The (010) facet of intermetallic Ti₂TaRu₃ (space group #65) (6.5 Å slab) was studied in WC, where its density of states within about 0.2 eV of the Fermi energy equals 0.832 states/eV per atom.

MgMn₂Fe₂(PO₄)₄ (space group #6) was studied in r²SCAN+U, where its electron band mass equals 2.90 m_e.